## SrAg2SiS4 (I222), Sr-site La (LaSr), in the growth that favours it most
r²SCAN with HSE06 band edges results
remark: further charges may be stable
defect formation energy at mid-gap: 1.32 eV

## SrWON2 (P1), Ce on Sr's site, site 1a at 0.74 0.77 0.75, in equilibrium with the phases into which the crystal would decompose
r²SCAN with HSE06 band edges results
remark: further charges may be stable
defect formation energy at mid-gap: -0.76 eV

## Cd4Te3S (Pmm2), Te-site vacancy (VTe), site 1c at 0.5 0 0.27, in the growth that favours it most
r²SCAN+rVV10 with HSE06 band edges results
remark: further charges may be stable
defect formation energy at mid-gap: 1.48 eV

## Mg2Zn3SeS4 (I-4m2), Se-on-S antisite (SeS), site 4f at 0 0.5 0.05, in the growth that favours it most
r²SCAN with HSE06 band edges results
defect formation energy at mid-gap: 0.01 eV

## chalcopyrite-ordered InGaAs2, As-on-In antisite (AsIn), in the growth that favours it most
r²SCAN+rVV10 with HSE06 band edges results
defect formation energy at mid-gap: 1.27 eV

## Y4Ga2O9 (P2_1/c), Y-site Ho (HoY), site 4e at 0.24 0.62 0.72, in the growth that favours it most
r²SCAN with HSE06 band edges results
remark: further charges may be stable
defect formation energy at mid-gap: 0.12 eV

## Cd4SeS3 (R3m), interstitial H, in the growth that favours it most
r²SCAN+rVV10 with HSE06 band edges results
remark: further charges may be stable
defect formation energy at mid-gap: 1.34 eV

## Be2GeSiP4 (I-4), Si-on-Ge antisite (SiGe), in the growth that favours it most
r²SCAN with HSE06 band edges results
defect formation energy at mid-gap: -0.02 eV

## Ag8GeS6 (Pna21), Sb on Ge's site, in the growth that favours it most
r²SCAN with HSE06 band edges results
defect formation energy at mid-gap: 0.29 eV

## ScTiSbO6 (P-31c), O-site N (NO), in the growth that favours it most
r²SCAN with HSE06 band edges results
remark: further charges may be stable
defect formation energy at mid-gap: 3.63 eV

## 3R-CuRhO2, O-site vacancy (VO), in the growth that favours it most
r²SCAN with HSE06 band edges results
remark: further charges may be stable
defect formation energy at mid-gap: 1.52 eV

## cubic zinc indium sulfide (Fd-3m), Zn-site vacancy (VZn), in the growth that favours it most
r²SCAN with HSE06 band edges results
remark: further charges may be stable
defect formation energy at mid-gap: 1.10 eV

## scheelite-type lutetium orthovanadate (I4_1/a), vanadium self-interstitial, in the growth that favours it most
r²SCAN with HSE06 band edges results
defect formation energy at mid-gap: 0.22 eV

## arsenopyrite-type rhodium diphosphide (P2_1/c), P-site As (AsP), site 4e at 0.34 0.62 0.13, in the growth that favours it most
r²SCAN with HSE06 band edges results
defect formation energy at mid-gap: 0.07 eV

## Ag2InGaS4 (I-4), H at an interstitial site (H_{i}), in the growth that favours it most
r²SCAN with HSE06 band edges results
defect formation energy at mid-gap: 1.20 eV

## zircon-type ScAsO4 (I41/amd), Sc vacancy, in the growth that favours it most
r²SCAN with HSE06 band edges results
remark: further charges may be stable
defect formation energy at mid-gap: 3.36 eV

## arsenic triselenide (C2/m), Se-site vacancy (VSe), site 4i at 0.47 0 0.71, in the growth that favours it most
r²SCAN+rVV10 with HSE06 band edges results
remark: further charges may be stable
defect formation energy at mid-gap: 1.20 eV

## NaCuTiS3 (Pnma), Ti-site vacancy (VTi), in the growth that favours it most
r²SCAN with HSE06 band edges results
remark: further charges may be stable
defect formation energy at mid-gap: 1.45 eV

## CaAlTaO5 (C2/c), Al-site vacancy (VAl), in the growth that favours it most
r²SCAN with HSE06 band edges results
defect formation energy at mid-gap: 2.31 eV

## epsilon-bismuth oxide (Pccn), Bi-site Zr (ZrBi), in the growth that favours it most
r²SCAN with HSE06 band edges results
defect formation energy at mid-gap: 1.27 eV

## AsSF (P2_1/m), As-on-S antisite (AsS), in the growth that favours it most
r²SCAN+rVV10 with HSE06 band edges results
defect formation energy at mid-gap: 1.14 eV

## Si2(CN2)N2 (Aea2), Si-site As (AsSi), in equilibrium with the phases into which the crystal would decompose
r²SCAN with HSE06 band edges results
remark: further charges may be stable
defect formation energy at mid-gap: 2.06 eV

## PdSe2O5 (C2/c), Pd-site vacancy (VPd), in equilibrium with the phases into which the crystal would decompose
r²SCAN+rVV10 with HSE06 band edges results
defect formation energy at mid-gap: 2.15 eV

## Ga2SbAs (I-42d), interstitial H, in the growth that favours it most
r²SCAN+rVV10 with HSE06 band edges results
defect formation energy at mid-gap: 2.05 eV